According to MS2, SrCaSeTe (R3m) has a conduction-band effective mass of 0.38 m_0.
According to r²SCAN with HSE06 band edges, V<sub>Ga</sub> in GaP (remark: further charges may be stable) has an E<sub>ZPL</sub> (hole capture, initial charge 0) of 1.20 eV, an E<sub>rel</sub> (h⁺ capture at q = 0) of 0.34 eV, an average phonon energy for hole capture in charge state 0 of 24 meV, a Huang–Rhys factor (lower bound) for hole capture in the 0 charge state of 13.9, a classical hole capture barrier from the configuration coordinate diagram (initial charge 0) of 0.55 eV and a peak emission energy E<sub>em</sub> for hole capture at charge 0 (if radiative) of 0.86 eV.
According to LDA, the (001) surface of Ag2Se (Pnma) (13.8 Å film) (remark: doubtful: it includes the strain energy of another functional's geometry) has a surface formation energy of 0.43 J m⁻².
At the r²SCAN+rVV10 with HSE06 band edges level, AlAs(100) [F-43m] on top of LaOCl(001) [P4/nmm] shows a band offset VBM(AlAs) − VBM(LaOCl) of 3.18 eV and a band offset CBM(AlAs) − CBM(LaOCl) of -0.439 eV.
At the HSE level, Li<sub>i</sub> in ε-Bi<sub>2</sub>O<sub>3</sub> shows a charge-state transition level (0/+) referenced to the VBM of 3.26 eV and a charge-state transition level (0/+) under the CBM of 0.01 eV.
According to a hydrogen-like model (on r²SCAN's band mass), Ge<sub>Ga</sub> in Ga<sub>27</sub>As<sub>26</sub>N (P1) (remark: a hydrogen-like estimate) has a HSE06 donor ionization energy of 0.01 eV and a deepest defect energy level above the VBM or below the CBM, whichever is closer (DFT-HSE06) of 0.01 eV.
According to the study of adsorption in HSE06 (starting from r²SCAN's structures), the (112) YRh<sub>3</sub>Sb surface (I4mm) (remark: on one of two sides that nearly tie) has an E<sub>ads</sub>(H) from HSE06 of -0.934 eV.
According to optPBE-vdW, Ca2CuGe2 (C2/m) has an average DOS within approximately ±0.2 eV of the Fermi level of 0.329 states/eV per atom.